First-principles data

formula; space group; functional; unit-cell volume [Å³]; number of atoms in the cell; volume per atom [Å³]
PtP2SnSe6; C2, No. 5; rev-vdW-DF2; 523.3; 20; 26.16